Calculations on Au2K4SbAs (Amm2, #38) with r2SCAN+rVV10 yield a hole mass (along c) of 1.6 m_e, a hole mass (along a) of 1.6 m_e and a hole mass (along b) of 3.7 m_e. With r2SCAN+rVV10, we obtain for ZnHg2TeS2 (Cmc21, #36) a formation energy of -0.37 eV per atom. Calculations on rubidium lanthanum scandium sulfide (Rb2LaScS4) (P2/m, #10) with r2SCAN+rVV10 yield a mean Bader basin volume (Rb) of 27.5 Å³, a mean Bader basin volume (La) of 20.9 Å³, a mean Bader basin volume (Sc) of 10.9 Å³ and a mean Bader basin volume (S) of 32.8 Å³. Calculations on holes in Ba2SeS (R-3m, #166) with r2SCAN + spin-orbit coupling yield a highest power factor over relaxation time (300 K) of 23 ×10¹⁰ W/(m K² s), a highest power factor over relaxation time (600 K) of 53 ×10¹⁰ W/(m K² s) and a highest power factor over relaxation time (900 K) of 71 ×10¹⁰ W/(m K² s). With DFT-r2SCAN, we obtain for Mn2CoIn (Imm2) a bulk modulus of 99 GPa. Calculations on Fe2Y2CSi2 (C2/m, #12) with DFT-HSE06 yield a volume of 15.0 Å³ per atom. Calculations on BaAgW2O8 (P-1) with DFT-HSE06 yield a computed least direct gap of 1.91 eV and a computed band gap with spin-orbit coupling of 1.63 eV. With PET-MAD-S 1.6 (machine-learned potential), we obtain for Al8Pb (I4/mmm) a formation energy of 0.14 eV per atom. Calculations on VTi3CN (Amm2, #38) with DFT-PBEsol yield a density of 5.125 g/cm³, a mean distance to the nearest neighbour of 2.026 Å, a lattice constant a of 3.005 Å, a lattice constant b of 6.998 Å, a lattice constant c of 6.796 Å and a mean distance from the V site to its 3 nearest neighbours of 1.996 Å. With DFT-r2SCAN, we obtain for the Cr-Rh compound CrRh (Pmma, #51) an elastic constant (C44) of 102 GPa, an elastic constant (C55) of 52.0 GPa and an elastic constant (C66) of 98.8 GPa. Calculations on a random mixed crystal of BaZr0.762Sn0.238O3 (Pm-3m, #221) with DFT-r2SCAN yield a mean nearest neighbour distances (Zr–O) of 2.10 Å and a mean nearest neighbour distances (Sn–O) of 2.08 Å. Calculations on the Hf-Ti-Zn compound HfTi2Zn9 (R-3m, #166) with DFT-r2SCAN yield an elastic constant (C11) of 205 GPa, an elastic constant (C12) of 76.8 GPa, an elastic constant (C13) of 73.2 GPa, an elastic constant (C33) of 205 GPa, an elastic constant (C44) of 79.3 GPa and an elastic constant (C14) of 1.5 GPa.